First-principles data

When RhPtGe (rhodium platinum germanide) (space group F-43m) is calculated with vdW-DF2, the unit cell volume (Z = 4) is 214.4 Å³. When Ca2La4Pb2ON (space group I4/mmm) is calculated with DFT-HSE06, the unit cell volume is 511.6 Å³, the number of atoms in the cell is 20 and the volume per atom is 25.58 Å³. When zirconium orthogermanate (space group P4/nbm) is calculated with DFT-r2SCAN, the unit cell volume (12 atoms) is 124.3 Å³ and the volume per atom is 10.36 Å³. We ran DFT-r2SCAN on YIr3GaSi (yttrium iridium gallium silicide) (space group Imma) and found that its conventional cell volume is 397.9 Å³, its number of formula units Z is 4 and its volume per atom is 16.58 Å³. When TlMgInCl6 (thallium magnesium indium chloride) (space group P312) is calculated with vdW-DF2, the cell volume (9 atoms) is 273.5 Å³ and the volume per atom is 30.38 Å³. When 1:2 ordered perovskite barium magnesium niobium oxide is calculated with SevenNet-l3i5 (machine-learned potential), the conventional cell volume is 214.1 Å³ and the number of atoms in the cell is 15. We ran DFT-r2SCAN on HfZr3Mn8 (space group R3m) and found that its cell volume (hexagonal axes) is 590.0 Å³ and its number of formula units Z is 3. We ran HSE06+D3(BJ) on Sc2SnS4 (space group R-3m) and found that its unit cell volume (hexagonal axes) is 487.4 Å³, its number of formula units Z is 3 and its volume per atom is 23.21 Å³. When Co2ZnGe (cobalt zinc germanide) (space group Cmmm) is calculated with DFT (LDA), the volume of the conventional unit cell (8 atoms) is 89.29 Å³. When HfTa2Pt2S10 (hafnium tantalum platinum sulfide) (space group C2/m) is calculated with r²SCAN+D3(BJ), the cell volume is 601.1 Å³ and the number of formula units Z is 2. We ran DFT (LDA) on cesium hexabromozirconate (space group P-3m1) and found that its volume of the conventional unit cell (Z = 1) is 281.9 Å³ and its volume per atom is 31.33 Å³. When intermetallic Zr5Ru6Zn (space group Immm) is calculated with DFT-r2SCAN, the unit cell volume (24 atoms) is 399.4 Å³ and the volume per atom is 16.64 Å³.